Within r²SCAN+rVV10, Li2CdSnSe4 (Pna21) is found to have an energy above the convex hull of 0.0 meV atom⁻¹, a cohesive energy of 3.27 eV atom⁻¹, a density of 4.48 g/cm³ and a ΔEf with SOC of -0.910 eV atom⁻¹. As measured, Li2CdSnSe4 (orthorhombic) has a density of 4.511 g/cm³ (calculated from X-ray cell).
Within r²SCAN+rVV10, stannous sulfate (SnSO4) (Pnma) is found to have an energy above the convex hull of 54 meV atom⁻¹, a cohesive energy of 4.51 eV atom⁻¹, a density of 4.31 g/cm³ and a ΔEf with SOC of -1.510 eV atom⁻¹. When it is measured, the density is 4.18 g/cm³ (given as specific gravity) and the formation enthalpy is -887 kJ/mol (298.15 K).
C7H10I2N2OSe (P-1) was studied in r²SCAN+rVV10, where its energy above the convex hull equals 202 meV atom⁻¹, its cohesive energy equals 4.34 eV atom⁻¹, its density equals 2.59 g/cm³ and its ΔEf with SOC equals -0.197 eV atom⁻¹.
Within r²SCAN+rVV10, C7H6N2 (P21) is found to have an energy above the convex hull of 216 meV atom⁻¹, a cohesive energy of 5.15 eV atom⁻¹ and a density of 1.43 g/cm³.
Within DFT (r2SCAN), InOF (P41212) is found to have an energy above the convex hull of 54 meV atom⁻¹, a cohesive energy of 4.29 eV atom⁻¹ and a density of 6.06 g/cm³. Measurements on InOF (Fddd) find a density of 6.6 g/cm³.
C4H6N2O (Fdd2) was studied in r²SCAN+rVV10, where its energy above the convex hull equals 198 meV atom⁻¹, its cohesive energy equals 4.63 eV atom⁻¹ and its density equals 1.42 g/cm³.
Within DFT (r2SCAN), LiInSeS (I212121) is found to have an energy above the convex hull of 4 meV atom⁻¹, a cohesive energy of 3.45 eV atom⁻¹ and a density of 3.95 g/cm³.
Within r²SCAN+U, bismuth ferrite (BiFeO3) (R3m) is found to have an energy above the convex hull of 23 meV atom⁻¹, a density of 7.99 g/cm³ and a ΔEf with SOC of -1.429 eV atom⁻¹. When BiFeO3 (R3c) is measured, the density is 8.31 g/cm³ (polycrystal, pycnometer).
Cs2HfCl4F2 (C2/m) was studied in r²SCAN+rVV10, where its energy above the convex hull equals 36 meV atom⁻¹, its cohesive energy equals 4.54 eV atom⁻¹, its density equals 4.01 g/cm³ and its ΔEf with SOC equals -2.838 eV atom⁻¹.
Within r²SCAN+rVV10, K2TiPoS2 (Cmcm) is found to have an energy above the convex hull of 0.0 meV atom⁻¹, a cohesive energy of 3.95 eV atom⁻¹, a density of 3.84 g/cm³ and a ΔEf with SOC of -1.364 eV atom⁻¹.
Re2NS2Cl11 (C2/c) was studied in r²SCAN+rVV10, where its energy above the convex hull equals 50 meV atom⁻¹, its cohesive energy equals 3.21 eV atom⁻¹, its density equals 3.45 g/cm³ and its ΔEf with SOC equals -0.621 eV atom⁻¹.
La2NiPtO6 (P21/c) was studied in r²SCAN+U, where its energy above the convex hull equals 0.0 meV atom⁻¹, its density equals 8.34 g/cm³ and its ΔEf with SOC equals -2.474 eV atom⁻¹.
Within r²SCAN+U, MgV2(PO4)2 (C2/c) is found to have an energy above the convex hull of 67 meV atom⁻¹ and a density of 3.57 g/cm³.
LuB12H12 (C2/c) was studied in DFT (r2SCAN), where its energy above the convex hull equals 0.0 meV atom⁻¹, its cohesive energy equals 4.53 eV atom⁻¹ and its density equals 2.11 g/cm³.
Within r²SCAN+U+rVV10, Na2LiCuBr5 (Cmc21) is found to have an energy above the convex hull of 51 meV atom⁻¹ and a density of 3.92 g/cm³.
C14H18Cl2N2O2 (P-1) was studied in r²SCAN+rVV10, where its energy above the convex hull equals 190 meV atom⁻¹, its cohesive energy equals 4.67 eV atom⁻¹ and its density equals 1.52 g/cm³.
Ba4Co6F19 (C2) was studied in r²SCAN+U, where its energy above the convex hull equals 48 meV atom⁻¹ and its density equals 5.00 g/cm³.
Cs3Mn2O4 (P21/c) was studied in r²SCAN+U, where its energy above the convex hull equals 0.0 meV atom⁻¹ and its density equals 4.89 g/cm³.
Within DFT (r2SCAN), Ca2BiRhO6 (P21/c) is found to have an energy above the convex hull of 37 meV atom⁻¹, a cohesive energy of 4.82 eV atom⁻¹, a density of 6.49 g/cm³ and a ΔEf with SOC of -1.887 eV atom⁻¹.
Within r²SCAN+rVV10, MgTeCl6 (C2/m) is found to have an energy above the convex hull of 79 meV atom⁻¹, a cohesive energy of 2.78 eV atom⁻¹, a density of 2.97 g/cm³ and a ΔEf with SOC of -1.251 eV atom⁻¹.
Within DFT (r2SCAN), Sr2ZnRhO6 (I4/m) is found to have an energy above the convex hull of 0.0 meV atom⁻¹, a cohesive energy of 4.66 eV atom⁻¹ and a density of 5.97 g/cm³.
Within DFT (r2SCAN), AgCuZrSe3 (Cmcm) is found to have an energy above the convex hull of 47 meV atom⁻¹, a cohesive energy of 4.16 eV atom⁻¹ and a density of 6.61 g/cm³.
Rb3NpGe2O8 (C2/m) was studied in DFT (r2SCAN), where its energy above the convex hull equals 39 meV atom⁻¹, its cohesive energy equals 4.91 eV atom⁻¹, its density equals 5.24 g/cm³ and its ΔEf with SOC equals -2.271 eV atom⁻¹.
Within DFT (r2SCAN), silver ferricyanide (Ag3Fe(CN)6) (P-31m) is found to have an energy above the convex hull of 436 meV atom⁻¹, a cohesive energy of 5.07 eV atom⁻¹ and a density of 3.09 g/cm³.
Na2NpGeTe4 (P2/m) was studied in r²SCAN+rVV10, where its energy above the convex hull equals 65 meV atom⁻¹, its cohesive energy equals 3.52 eV atom⁻¹, its density equals 5.89 g/cm³ and its ΔEf with SOC equals -0.854 eV atom⁻¹.
Within r²SCAN+rVV10, C9H10BrIO (P-1) is found to have an energy above the convex hull of 214 meV atom⁻¹, a cohesive energy of 4.55 eV atom⁻¹, a density of 2.24 g/cm³ and a ΔEf with SOC of -0.075 eV atom⁻¹.
Within DFT (r2SCAN), Cs3BiF8 (P63mc) is found to have an energy above the convex hull of 0.0 meV atom⁻¹, a cohesive energy of 3.58 eV atom⁻¹, a density of 5.06 g/cm³ and a ΔEf with SOC of -2.585 eV atom⁻¹.
Within r²SCAN+rVV10, RbZnPuSe3 (Cmcm) is found to have an energy above the convex hull of 0.0 meV atom⁻¹, a cohesive energy of 3.88 eV atom⁻¹, a density of 6.01 g/cm³ and a ΔEf with SOC of -1.478 eV atom⁻¹.
Within r²SCAN+rVV10, Th3Bi4 (I-43d) is found to have an energy above the convex hull of 0.0 meV atom⁻¹, a cohesive energy of 4.99 eV atom⁻¹, a density of 11.45 g/cm³ and a ΔEf with SOC of -0.803 eV atom⁻¹.
Sr3CaNi2W2O12 (P1) was studied in r²SCAN+U, where its energy above the convex hull equals 10 meV atom⁻¹ and its density equals 6.71 g/cm³.
Within r²SCAN+rVV10, Rb2BaCdSb2 (Pmc21) is found to have an energy above the convex hull of 0.0 meV atom⁻¹, a cohesive energy of 2.58 eV atom⁻¹, a density of 4.98 g/cm³ and a ΔEf with SOC of -0.779 eV atom⁻¹.
FrIF6 (R-3) was studied in DFT (r2SCAN), where its energy above the convex hull equals 11 meV atom⁻¹, its density equals 4.84 g/cm³ and its ΔEf with SOC equals -2.009 eV atom⁻¹.